Calculated properties

cesium lithium cobalt oxide Cs2LiCoO4 (Fddd)
functional: r²SCAN+U
unit cell volume: 1258 Å³
number of formula units Z: 8
volume per atom: 19.66 Å³